Calculated properties

crystal; space group; system; theory; remark; surface ionization energy [eV]
(010)-oriented wurtzite-stannite Cu2CdSiSe4 surface; -; -; r²SCAN+rVV10; -; 5.10
monoclinic ordered W0.75Mo0.25S2; Pm, no. 6; ultrathin sheet, 2-layer-thick film; rev-vdW-DF2; doubtful; 5.60